r2SCAN+rVV10 gives trigonal Cs$_2$SnAs$_2$S$_6$ in P$\bar{3}$m1 a calculated energy gap of 0.61 eV.
HSE06 hybrid DFT predicts that a (110)-oriented surface of tetragonal MnCo$_5$ in P4/mmm (slab thickness = 10.3 Å) has a calculated energy gap of 0.00 eV.
HSE06 hybrid DFT gives Pb7SiC4 in P3m1 (at 4 GPa) a calculated energy gap of 0.00 eV.
r2SCAN meta-GGA predicts that orthorhombic GdCoGa$_2$ in Cmcm has a calculated energy gap of 0.00 eV.
r2SCAN meta-GGA predicts that rhombohedral BaCa$_2$Cu$_2$In$_2$ in R$\bar{3}$m has a calculated energy gap of 0.00 eV.
DFT-LDA gives orthorhombic C$_5$H$_7$I$_2$N$_5$ in Pnma a calculated energy gap of 1.73 eV.
r2SCAN meta-GGA gives Y6AmO12 in R-3 a calculated energy gap of 0.52 eV.
PBEsol+DMFT gives monoclinic Ag$_7$Ni$_3$ in C2/m a calculated energy gap of 0.00 eV.
HSE06 hybrid DFT predicts that Ca3PN in Pnma has a calculated energy gap of 2.10 eV.
r2SCAN meta-GGA gives monoclinic LiY$_2$IrO$_6$ in P2$_1$/c a calculated energy gap of 0.33 eV.
HSE06 hybrid DFT gives tetragonal Mg$_2$CdZnS$_4$ in I$\bar{4}$2m a calculated energy gap of 3.46 eV.
GW (G₀W₀@r2SCAN) gives orthorhombic CsKAuBi in Ama2 a calculated energy gap of 1.64 eV.
DFT-LDA predicts that a 2D sheet of orthorhombic ordered SnS$_{0.5}$Se$_{1.5}$ in Pmn2$_1$ (2 monolayers) has a calculated energy gap of 0.68 eV.
r2SCAN meta-GGA predicts that monoclinic Ca$_2$TaSbO$_7$ in C2/m has a calculated energy gap of 2.04 eV.
r2SCANh gives trigonal Y$_2$ScAg$_3$S$_6$ in P31m a calculated energy gap of 2.95 eV.
HSE06 hybrid DFT gives monoclinic MgIn$_2$O$_4$ in Cm a calculated energy gap of 2.91 eV.